Computed values

Crystal; Symmetry; Theory; Remark; Total magnetic moment [μB per formula unit]
Ce2O2S; #164; r²SCAN; -; 2.0
LaNi4Si (lanthanum nickel silicide); #65; r²SCAN; -; 0.00
CsNb5W4Si18N36; #174; r²SCAN; -; 0.82
Na3OBr; Pm-3m; r²SCAN; -; 0.00
CuCoBr4 (copper cobalt bromide); #112; r²SCAN+rVV10; the magnetic order is undecided; 0.00
n = 3 Ruddlesden–Popper Sr4Ti3O10; -; r²SCAN; -; 0.00
SiB2S3; R-3m; r²SCAN; -; 0.00
intermetallic Ti2TaZn3; #123; r²SCAN; -; 0.00
full-Heusler Co2FeSi; -; r²SCAN; -; 5.98
CoAs2O6; #162; r²SCAN+U; -; 0.00
Lu3S4 (lutetium sulfide); #65; r²SCAN; -; 0.00
intermetallic RhCo; #156; GGA-PBE; not the ground state; 1.82
HgIn14Ge6S28; #2; r²SCANh; -; 0.00
BaCoSiO4; #1; r²SCAN+U; -; 0.00
Mn3PtS8 (manganese platinum sulfide); #166; r²SCAN+rVV10; -; 0.00
TmMgScCS2; #156; r²SCAN; 4f moments left out; 0.00
FeZnTi2O6 (iron zinc titanium oxide); #1; PBE+U; other calculations of this phase find no net moment; 4.0
CaPd2P2; I4/mmm; r²SCAN+rVV10; -; 0.00
NiCo2O4; Imma; GGA-PBE; -; 0.00
intermetallic Ba2Ni2Rh; #166; r²SCAN+rVV10; -; 0.77
intermetallic Sr2Mn2ZnPb3; #107; r²SCAN; another spin order may be lower; 6.91
Ti3CO; #160; r²SCAN; -; 0.00
Sc2Pt3Si2 (scandium platinum silicide); #55; r²SCAN; -; 0.00
Pd6ThO8 (palladium thorium oxide); #225; SCAN; -; 0.00
intermetallic Ni4RhCu4; #139; r²SCAN; -; 2.96
Fe3Ag3Se4 (iron silver selenide); #8; GGA-PBEsol; another spin order may be lower; 9.87
MgCoAu2B (magnesium cobalt gold boride); #123; HSE; another spin order may be lower; 2.00
LaNiSi (lanthanum nickel silicide); #109; r²SCAN; -; 0.00
VW3O8 (vanadium tungsten oxide); #71; GGA-PBEsol; another spin order may be lower; 0.66
Eu4Sb2O; I4/mmm; WC; -; 27.98
As2S3; #31; r²SCAN+rVV10; -; 0.00
Zn2SnN3 (zinc tin nitride); #36; r²SCAN+rVV10; -; 0.00